Simulation summary

We ran PBEsol+DMFT on cubic Zr-Ni-In compound ZrNi4In in F-43m, no. 216 and found that its electronic heat capacity coefficient γ is 18.114 mJ/(mol K²). We ran DFT-r2SCAN on orthorhombic La-Zn-Al compound La3Zn2Al9 in Immm, no. 71 and found that its energy above hull is 58 meV/atom, its cohesive energy is 3.78 eV/atom, its states at Fermi level is 0.28 per eV per atom, its unenhanced Sommerfeld coefficient is 9.2 mJ/(mol K²) and its density is 4.53 g/cm³.